Simulation summary

Cs2PbSe2 (space group C2/m) by PBE -> net magnetization 0.0 Bohr magnetons per atom
Mo₂Ti₂CN₃ (space group P3m1, trigonal), -0.5% strain applied along the [0001] axis by PBE (remark: doubtful) -> net magnetization 0.1 Bohr magnetons per atom
BiSb (space group Imm2, orthorhombic) by r2SCAN+D4 -> net magnetization 0.0 Bohr magnetons per atom
HfN₂ (space group I4/mcm, tetragonal) by r2SCAN -> net magnetization 0.0 Bohr magnetons per atom
Rb2ZnTiO4 (space group Cmc21) by r2SCAN -> net magnetization 0.0 Bohr magnetons per atom
RbBrO₃ (space group R3m, rhombohedral) by r2SCAN -> net magnetization 0.0 Bohr magnetons per atom
ScTa4N5 (space group R-3m) by r2SCAN -> net magnetization 0.0 Bohr magnetons per atom
Al₂AuPd₄Y (space group I4/mmm, tetragonal) by r2SCAN -> net magnetization 0.0 Bohr magnetons per atom
VTaSi2 (space group P-6m2) by PBE (remark: doubtful) -> net magnetization 0.2 Bohr magnetons per atom
FeTiI₆ (space group R3, rhombohedral) by rVV10 (remark: doubtful) -> net magnetization 0.5 Bohr magnetons per atom
Na3BO3 (space group P21/c) by r2SCAN -> net magnetization 0.0 Bohr magnetons per atom
Nb₅S (space group Amm2, orthorhombic) by PBE -> net magnetization 0.0 Bohr magnetons per atom